Calculated properties

Task: estimate the r²SCAN result for AcRhSnO6 in P-31c.
Answer: ΔE_hull 81 meV/atom, E_coh 5.19 eV per atom, DOS at the Fermi level 0.19 per eV per atom, band value of the electronic specific heat coefficient 3.96 mJ/(mol K²), density 6.91 g cm⁻³ and formation enthalpy with spin-orbit coupling -1.936 eV per atom

Task: estimate the r²SCAN result for Pd3PtSi4 in Pm.
Answer: ΔE_hull 2 meV/atom, E_coh 5.14 eV per atom, DOS at the Fermi level 0.25 per eV per atom, band value of the electronic specific heat coefficient 4.64 mJ/(mol K²), density 8.76 g cm⁻³ and formation enthalpy with spin-orbit coupling -0.555 eV per atom

Q: What does r2SCAN+rVV10 give for K2NaInCl6 in P21/c?
A: The S_vib at 50 K is 57 J/(mol K), the S_vib at 100 K is 152 J/(mol K), the S_vib at 200 K is 293 J/(mol K), the S_vib at 298 K is 386 J/(mol K), the S_vib at 600 K is 556 J/(mol K) and the S_vib at 1000 K is 682 J/(mol K).

Q: What does r2SCAN+U give for AgFeF5 in C2/c?
A: The C_v(50 K) is 37.1 J/(mol K), the C_v(100 K) is 81.2 J/(mol K), the C_v(200 K) is 128.8 J/(mol K), the C_v(298 K) is 149.1 J/(mol K), the C_v(600 K) is 167.3 J/(mol K) and the C_v(1000 K) is 172.2 J/(mol K).

Q: What does r2SCAN+rVV10 give for Te-Ge-Se-Sb glass (28 at.% Ge, 27 at.% Se and 16 at.% Sb, balance Te) (remark: a learned potential made the glass)?
A: The S_vib at T = 300 K is 5.39 k_B per atom and the zero-point energy is 22.1 meV/atom.

Task: estimate the r²SCAN result for SrCa4P8 in C2/m.
Answer: C_v(50 K) 57 J/(mol K), C_v(100 K) 157 J/(mol K), C_v(200 K) 255 J/(mol K), C_v(298 K) 289 J/(mol K), C_v(600 K) 315 J/(mol K) and C_v(1000 K) 321 J/(mol K)

Q: What does r2SCAN+rVV10 give for ZnS2O6F2 in P-3?
A: The S_vib at 50 K is 21 J/(mol K), the S_vib at 100 K is 66 J/(mol K), the S_vib at 200 K is 146 J/(mol K), the S_vib at 298 K is 211 J/(mol K), the S_vib at 600 K is 358 J/(mol K) and the S_vib at 1000 K is 484 J/(mol K).

Q: What does PBEsol+DMFT give for the (001) face of RhIn4 in P4/mmm (6.0 Å thick layer)?
A: The Sommerfeld constant is 14.200 mJ/(mol K²).

Task: estimate the PBEsol+DMFT at 600 K with a fixed double counting result for Y5Ni2 in C2/c.
Answer: magnetic-ion PDOS normalized to the total DOS at the poorer DMFT gap edge (0 when the gap is absent or determined by a wide band) 0.00 % and electronic heat capacity coefficient by DMFT 21 mJ/(mol K²)

Q: What does PET-OMAD-S (machine-learned potential) give for TaTe4 in P4/mcc?
A: The frequency of the lowest Γ-point optical mode (negative values denote imaginary frequencies) is 65.79 cm⁻¹, the mean linear thermal expansivity at 300 K is 18.26 ×10⁻⁶ K⁻¹, the basal-plane linear expansion coefficient α_⊥ at 300 K is 26.70 ×10⁻⁶ K⁻¹, the linear thermal expansion coefficient parallel to the c axis at 300 K is 1.385 ×10⁻⁶ K⁻¹, the Grüneisen parameter at 300 K is 1.337 and the constant-pressure heat capacity (Cp) at 300 K is 124.10 J/(mol K).

Task: estimate the harmonic phonons in HSE06 (as a correction to r2SCAN's) result for MgPt3O6 in C2/m.
Answer: vibrational entropy at 298 K (HSE06) 173 J/(mol K), heat capacity at 298 K in the harmonic approximation (HSE06) 179 J/(mol K), upper edge divided by lower edge of the lowest-frequency gap in the HSE06 phonon spectrum (set to 1 without a gap) 1.04, HSE06 highest zone-center phonon frequency without the non-analytical correction 662 cm⁻¹, largest imaginary phonon frequency (HSE06, given as negative, 0 if none) 0 cm⁻¹ and lowest HSE06 optical phonon frequency at Γ (negative if imaginary) 109 cm⁻¹

Q: What does r²SCAN give for Mg2(SO3)(SO4) in P-1?
A: The C_v(50 K) is 30 J/(mol K), the C_v(100 K) is 75 J/(mol K), the C_v(200 K) is 141 J/(mol K), the C_v(298 K) is 182 J/(mol K), the C_v(600 K) is 238 J/(mol K) and the C_v(1000 K) is 260 J/(mol K).

Task: estimate the r2SCAN+rVV10 result for PdNTe in P21/c.
Answer: ΔE_hull 97 meV/atom, E_coh 4.08 eV per atom, DOS at the Fermi level 0.24 per eV per atom, band value of the electronic specific heat coefficient 1.68 mJ/(mol K²), density 6.17 g cm⁻³ and formation enthalpy with spin-orbit coupling -0.162 eV per atom

Q: What does r²SCAN give for Sc4CoRu in I422?
A: The ΔE_hull is 68 meV/atom, the E_coh is 4.81 eV per atom, the DOS at the Fermi level is 0.85 per eV per atom, the band value of the electronic specific heat coefficient is 12.06 mJ/(mol K²) and the density is 4.90 g cm⁻³.

Task: estimate the r2SCAN+rVV10 result for CuSn(NH3)2(OH)6 in P-1.
Answer: S_vib at 50 K 20 J/(mol K), S_vib at 100 K 66 J/(mol K), S_vib at 200 K 169 J/(mol K), S_vib at 298 K 260 J/(mol K), S_vib at 600 K 480 J/(mol K) and S_vib at 1000 K 682 J/(mol K)

Task: estimate the r2SCAN+rVV10 result for CuZn2GaTe4 in I-42m.
Answer: C_v(50 K) 80.8 J/(mol K), C_v(100 K) 146.4 J/(mol K), C_v(200 K) 183.2 J/(mol K), C_v(298 K) 192.0 J/(mol K), C_v(600 K) 197.6 J/(mol K) and C_v(1000 K) 199.2 J/(mol K)

Q: What does r²SCAN give for Hf3Zr3MnBi2 in P-62m?
A: The ΔE_hull is 0.0 meV/atom, the E_coh is 5.20 eV per atom, the DOS at the Fermi level is 0.46 per eV per atom, the band value of the electronic specific heat coefficient is 9.72 mJ/(mol K²), the density is 10.64 g cm⁻³ and the formation enthalpy with spin-orbit coupling is -0.298 eV per atom.

Task: estimate the r²SCAN result for ZrTiAg4 in P4/mmm.
Answer: ΔE_hull 69 meV/atom, E_coh 3.63 eV per atom, DOS at the Fermi level 0.33 per eV per atom, band value of the electronic specific heat coefficient 4.74 mJ/(mol K²) and density 8.78 g cm⁻³

Task: estimate the r²SCAN result for Zr4TiBi in C2/c.
Answer: ΔE_hull 113 meV/atom, E_coh 5.06 eV per atom, DOS at the Fermi level 1.01 per eV per atom, band value of the electronic specific heat coefficient 14.28 mJ/(mol K²), density 7.45 g cm⁻³ and formation enthalpy with spin-orbit coupling -0.089 eV per atom

Q: What does r²SCAN give for V4Rh3Ir2 in C2/m?
A: The ΔE_hull is 71 meV/atom, the E_coh is 5.92 eV per atom, the DOS at the Fermi level is 0.78 per eV per atom, the band value of the electronic specific heat coefficient is 16.56 mJ/(mol K²), the density is 12.14 g cm⁻³ and the formation enthalpy with spin-orbit coupling is -0.446 eV per atom.

Q: What does r2SCAN+rVV10 give for As2Te2S in P-1?
A: The S_vib at 50 K is 42.5 J/(mol K), the S_vib at 100 K is 92.0 J/(mol K), the S_vib at 200 K is 162.0 J/(mol K), the S_vib at 298 K is 208.0 J/(mol K), the S_vib at 600 K is 292.5 J/(mol K) and the S_vib at 1000 K is 355.5 J/(mol K).

Q: What does r²SCAN give for strontium thioaluminate (SrAl2S4) in Fddd?
A: The S_vib at 50 K is 16.1 J/(mol K), the S_vib at 100 K is 56.0 J/(mol K), the S_vib at 200 K is 129.5 J/(mol K), the S_vib at 298 K is 186.2 J/(mol K), the S_vib at 600 K is 298.9 J/(mol K) and the S_vib at 1000 K is 385.7 J/(mol K).

Task: estimate the r²SCAN result for Sc2OSe2 in C2/m.
Answer: C_v(50 K) 27.0 J/(mol K), C_v(100 K) 65.0 J/(mol K), C_v(200 K) 98.0 J/(mol K), C_v(298 K) 110.5 J/(mol K), C_v(600 K) 120.5 J/(mol K) and C_v(1000 K) 123.0 J/(mol K)

Task: estimate the r²SCAN result for Y4C2TeSe in P-6m2.
Answer: ΔE_hull 10 meV/atom, E_coh 5.80 eV per atom, DOS at the Fermi level 0.10 per eV per atom, band value of the electronic specific heat coefficient 1.92 mJ/(mol K²), density 5.69 g cm⁻³ and formation enthalpy with spin-orbit coupling -1.239 eV per atom